Calculated properties

Compound; Space group; Case; Functional; Remark; Result
Bi3ScS6; R-3; (21-34) surface, ending in Bi2S3 over S; r2SCAN+rVV10; -; mean in-plane tensile surface stress 0.4 N/m
MgZnSe2; Pmn21; Pr on Zn's site; r2SCAN+rVV10 with HSE06 band edges; 4f levels left out; "trap level Et − Ev (+1/0) 2.92 eV; donor ionization energy (+1/0) 0.09 eV; acceptor ionization energy (0/-1) 3.01 eV; trap depth Ec − Et (0/-1) 0.00 eV"
cubic Ag2O; Pn-3m; Sr on Ag's site; HSE; further charges may be stable; "trap level Et − Ev (+1/0) 0.99 eV; donor ionization energy (+1/0) 0.15 eV"
NiSbF; Pmmn; -; r²SCAN; -; "saturation magnetic polarisation Js 0.048 T; spin polarization at the Fermi level -32 %"
Y5BiTe5; C2/m; -; r2SCAN+rVV10; -; V/N 31.6 Å^3/atom
hexagonal YAu2Al3; P6/mmm, hexagonal; -; r²SCAN; -; density of states at the Fermi energy including spin-orbit interaction 0.25 per eV per atom
Ag3InF7; Cm; (100) surface; the study of adsorption in HSE06+D4 (starting from r2SCAN+rVV10's structures); -; CO adsorption energy (HSE06+D4) -0.59 eV
rhombohedral Ca3MgZn8; R3m, rhombohedral; -; r²SCAN; -; "principal component of the electric field gradient at the magnesium site -0.12 ×10²¹ V/m²; asymmetry parameter of the electric field gradient at Mg 0.00; abs(CQ) for Mg 0.573 MHz; highest Mg NQR frequency 0.172 MHz"
monoclinic Fe2O2(TeO3); P21/c, monoclinic; -; r2SCAN+U shifted to the HSE06 gap; -; "b-axis refractive index at 589 nm 2.28; refractive index along a* (λ = 589 nm) 2.29; real part of the refractive index for E ∥ c at 589 nm 2.34"
orthorhombic Sc4CuGaO; Cmcm, orthorhombic; -; r²SCAN; -; "principal component of the electric field gradient at the copper site 10.5 ×10²¹ V/m²; asymmetry parameter of the electric field gradient at Cu 0.01; abs(CQ) for Cu 55.6 MHz; highest Cu NQR frequency 27.8 MHz; principal component of the electric field gradient at the gallium site 0.97 ×10²¹ V/m²; asymmetry parameter of the electric field gradient at Ga 0.26"
rhombohedral LaCrAs2; R-3m, rhombohedral; -; r²SCAN; -; "DOS-weighted average of E − EF over occupied As 4s states -10.84 eV; per-atom electron population of the occupied As(4p) states 3.7; DOS-weighted average of E − EF over occupied As 4p states -2.92 eV"
monoclinic CaAg(SeO3)2; C2/c, monoclinic; -; r2SCAN shifted to the HSE06 gap; -; "n(589 nm) at 19° from the a axis 1.82; refractive index at 589 nm at 21° to the c axis 2.15; b-axis refractive index at 589 nm 2.83"
MgWO4 (010) covered by Sr4As2O (001); -; -; r2SCAN+rVV10 with HSE06 band edges; -; "valence band discontinuity ΔEv (positive if higher in Sr4As2O) 3.71 eV; conduction band discontinuity ΔEc (positive if higher in Sr4As2O) 0.645 eV"
CaRuIrC2; I-4m2; -; r²SCAN; -; "450 nm reflectance 33 %; 550 nm reflectance 39 %; 633 nm reflectance 39 %; 650 nm reflectance 38 %"
AlTi8Nb8Sb7O48; P1; (010) surface; r²SCAN; -; surface energy σ 0.95 J m⁻²
monoclinic Rb2ScNpSe4; P2/m, monoclinic; -; r2SCAN+rVV10 shifted to the HSE06 gap; -; "long-wavelength limit of the optical refractive index n∞ 2.43; optical permittivity ε_opt 5.91; 589 nm refractive index 3.11; double refraction at long wavelengths 0.351; birefringence (λ = 589 nm) 1.210; direct absorption onset at α = 1 μm⁻¹ 1.47 eV"
monoclinic LiNi4O5(31-2) surface; C2/m, monoclinic; -; r²SCAN; -; surface energy σ 0.93 J m⁻²
orthorhombic VTaO4; F222, orthorhombic; -; HSE; not the ground state; maximum local spin moment 1.624 μ_B
Ti2Mo2C3; C2/m; +2.25% biaxial strain in the (001) plane, other dimensions held; GGA-PBEsol; -; lowest zone-center optical phonon frequency (negative if imaginary) 177.7 1/cm
Ni2Mo3O8; P63mc; -; r2SCAN+U; -; "maximum longitudinal piezoelectric coefficient d33 7.1 pC/N; largest e33 over all crystal orientations 0.54 C/m²; largest transverse piezoelectric stress coefficient e31,f of a film clamped in plane 0.79 C/m²; hydrostatic piezoelectric strain constant 1.1 pC/N; lowest eigenvalue of the piezoelectric strain tensor d_3jk (field along polar axis 3) 0.32 pC/N; maximum shear-mode piezoelectric charge coefficient 17.9 pC/N"
α-NaVO3; -; p-type carriers; r2SCAN with spin–orbit coupling; The holes are so heavy that they may hop rather than move in bands, which the calculation assumes; "maximum power factor divided by relaxation time at 300 K 11 ×10¹⁰ W/(m K² s); maximum power factor divided by relaxation time at 600 K 14 ×10¹⁰ W/(m K² s); maximum power factor divided by relaxation time at 900 K 14 ×10¹⁰ W/(m K² s)"
PbSb2O6-type SrSb2O6; -; -; r²SCAN; -; "modulus of elasticity in shear 50 GPa; Young's modulus 130 GPa"
Ba3MnN3; P63/m; (0001) surface, ending in Ba3MnN3 over Ba3MnN3; r²SCAN; -; E_vac − EF 2.46 eV
orthorhombic AgScNpSe4; Imma, orthorhombic; -; r2SCAN+rVV10; -; V/N 26.5 Å^3/atom